DFT results

CaZrO (space group P4/nmm) by r²SCAN → total spin moment 0.00 μB/formula unit
tetragonal BaEu4La (space group P4/mmm) by r²SCAN (remark: another spin order may be lower) → total magnetic moment 31.58 μB per formula unit
monoclinic Ti3Se2S2 (space group C2/m) by r²SCAN (remark: the magnetic order is undecided) → magnetic moment 0.6 μB/formula unit
rhombohedral Ca4HF8 (space group R-3m) by r²SCAN → magnetic moment 0.00 μB per formula unit
rhombohedral GeIBr (space group R-3m) by HSE06+D3 → net moment 0.00 μB/formula unit
orthorhombic Sb2TiFeO6 (space group Pmm2) by GGA-PBEsol (remark: not the ground state) → total magnetic moment 4.03 μB per formula unit
triclinic CsC2N3 (cesium dicyanamide) (space group P1) by r2SCAN+rVV10 → magnetic moment per formula unit 0.00 μB
orthorhombic Pb4O3I2 (space group C222) by r2SCAN+rVV10 → total spin moment per formula unit 0.00 μB
orthorhombic BaYb2NiO5 (space group Immm) by LDA (remark: other calculations of this phase find no net moment) → magnetic moment 2.68 μB/formula unit
tetragonal CsRb3V2F12 (space group P-4m2) by PBE+U (remark: another spin order may be lower) → total spin moment 2.00 μB/formula unit
Cd2Zn2TeSe3 (space group C2) by r2SCAN+rVV10 → net moment per formula unit 0.00 μB
tetragonal KF3 (space group I4/mcm) by HSE → total spin moment 0.00 μB/formula unit
trippkeite copper(II) metaarsenite by RPBE (remark: it relaxed far from the starting structure; in its own antiferromagnetic order) → total magnetic moment per formula unit 0.00 μB
monoclinic U2V2C3 (space group C2/m) by r²SCAN → net moment per formula unit 0.00 μB
tetragonal K2TiWO6 (space group P4mm) by HSE → magnetic moment 0.00 μB/formula unit
rhombohedral Re4AsP3 (space group R3) by r²SCAN → magnetic moment 0.00 μB per formula unit
orthorhombic AcI3 (actinium iodide) (space group Cmcm) by r2SCAN+D4 → total magnetic moment 0.00 μB/formula unit
tetragonal LaMn4Zn8 (space group I4/mmm) by GGA-PBE (remark: another spin order may be lower) → magnetic moment 10.18 μB per formula unit
Gd2Zr2O7 (space group C2/m) by M08-SO (remark: other calculations of this phase find no net moment) → total spin moment 14.00 μB per formula unit
orthorhombic Sc4NS3 (space group Cmmm) by r²SCAN → total magnetic moment per formula unit 0.00 μB
orthorhombic MnO2 (manganese dioxide) (space group Pbcn) by r2SCAN+U → total magnetic moment 0.00 μB per formula unit
monoclinic AlPN2 (space group Cc) by r²SCAN → magnetic moment 0.00 μB per formula unit
tetragonal MnCo2PtN (space group P4/mmm) by r²SCAN → total spin moment 7.3 μB/formula unit
cubic KRbMn2F6 (space group Fm-3m) by rSCAN → magnetic moment 0.00 μB/formula unit